- CuNiS2O8 in P2_1/c: r2SCAN+U shear modulus 46.0 GPa, Young's modulus 115 GPa, Poisson ratio 0.25, density 3.86 g/cm³, hydrostatic bulk modulus 70.2 GPa, universal anisotropy index 0.63
- CrGa16Sr7Te16Se16 in P2: DFT-r2SCAN shear modulus 17 GPa, Young's modulus 41 GPa
- B2 BaTe: r2SCAN+rVV10 shear modulus 18.7 GPa, Young's modulus 48.0 GPa, Poisson ratio 0.28, density 5.89 g/cm³, hydrostatic bulk modulus 36.5 GPa, universal anisotropy index 2.2 [experimental value: bulk modulus 27.5 GPa (8-coordinate, high-pressure phase); BaTe (Fm-3m): density 5.13 g/cm³ (298 K)]
- ordered CdSn0.5Ge0.5P2 in I-4: DFT-r2SCAN shear modulus 34.8 GPa, Young's modulus 89.5 GPa, Poisson ratio 0.28, density 4.68 g/cm³, hydrostatic bulk modulus 69.1 GPa, universal anisotropy index 0.68
- ZnPtPdHf in I-4m2: DFT-r2SCAN shear modulus 57.4 GPa, Young's modulus 156 GPa, Poisson ratio 0.36, density 14.3 g/cm³, hydrostatic bulk modulus 182 GPa, universal anisotropy index 1.8
- Sn3Fe2Mn in Cmmm: DFT-r2SCAN shear modulus 52 GPa
- SnCdF6 in R-3: r2SCAN+rVV10 shear modulus 18 GPa, Young's modulus 44 GPa
- Zr3CuN in Cmcm: DFT-r2SCAN shear modulus 75 GPa, Young's modulus 193 GPa
- CdEr2Ge2 in P4/mbm: DFT-r2SCAN shear modulus 54.3 GPa, Young's modulus 134 GPa, Poisson ratio 0.24, density 9.11 g/cm³, hydrostatic bulk modulus 84.4 GPa, universal anisotropy index 0.64
- ZnCu2O4 in I4_1/a: DFT-r2SCAN shear modulus 48.3 GPa, Young's modulus 132 GPa, Poisson ratio 0.37, density 5.97 g/cm³, hydrostatic bulk modulus 155 GPa, universal anisotropy index 1.0
- ordered YPt2Sn0.5Si1.5 in P-4m2: DFT-r2SCAN shear modulus 33.2 GPa, Young's modulus 92.7 GPa, Poisson ratio 0.40, density 10.6 g/cm³, hydrostatic bulk modulus 144 GPa, universal anisotropy index 2.0
- MnFeAl2 in I4/mmm: DFT-r2SCAN shear modulus 70.2 GPa, Young's modulus 176 GPa, Poisson ratio 0.25, density 5.11 g/cm³, hydrostatic bulk modulus 119 GPa, universal anisotropy index 2.9
- Zn2Pd9Sc in P4/mmm: DFT-r2SCAN shear modulus 43.6 GPa, Young's modulus 120 GPa, Poisson ratio 0.38, density 10.5 g/cm³, hydrostatic bulk modulus 165 GPa, universal anisotropy index 2.2
- RhCaAs in P-62m: DFT-r2SCAN shear modulus 62.7 GPa, Young's modulus 157 GPa, Poisson ratio 0.25, density 6.54 g/cm³, hydrostatic bulk modulus 103 GPa, universal anisotropy index 0.02
- Mn2Zn6Ga in Fmmm: DFT-r2SCAN shear modulus 46.3 GPa, Young's modulus 118 GPa, Poisson ratio 0.28, density 7.48 g/cm³, hydrostatic bulk modulus 89.6 GPa, universal anisotropy index 0.38
- MgEr in Pm-3m: DFT-r2SCAN shear modulus 25.9 GPa, Young's modulus 65.5 GPa, Poisson ratio 0.26, density 5.98 g/cm³, hydrostatic bulk modulus 46.1 GPa, universal anisotropy index 3.3
- ZrGaTe in P4/nmm: DFT-r2SCAN shear modulus 57.7 GPa, Young's modulus 142 GPa, Poisson ratio 0.23, density 7.26 g/cm³, hydrostatic bulk modulus 86.0 GPa, universal anisotropy index 0.63
- Ga2Au2Pt3 in R-3m: DFT-r2SCAN shear modulus 25.1 GPa, Young's modulus 71.7 GPa, Poisson ratio 0.43, density 16 g/cm³, hydrostatic bulk modulus 158 GPa, universal anisotropy index 1.3
- Fe4LiN4 in I4/m: DFT-r2SCAN shear modulus 34 GPa, Young's modulus 92 GPa
- IrMg2Sb in P6_3/mmc: DFT-r2SCAN shear modulus 42.9 GPa, Young's modulus 113 GPa, Poisson ratio 0.32, density 7.92 g/cm³, hydrostatic bulk modulus 102 GPa, universal anisotropy index 1.3
- Sn16Cd15NiAs24P8 in P1: r2SCAN+rVV10 shear modulus 26 GPa, Young's modulus 68 GPa
- RhCr3V4 in P4/mmm: DFT-r2SCAN shear modulus 93.6 GPa, Young's modulus 232 GPa, Poisson ratio 0.24, density 7.44 g/cm³, hydrostatic bulk modulus 149 GPa, universal anisotropy index 0.43
- GaNi5Fe6 in Immm: DFT-r2SCAN shear modulus 77.1 GPa, Young's modulus 203 GPa, Poisson ratio 0.32, density 8.45 g/cm³, hydrostatic bulk modulus 187 GPa, universal anisotropy index 2.5
- Zn2MnTi3C in Fd-3m: DFT-r2SCAN shear modulus 81 GPa, Young's modulus 203 GPa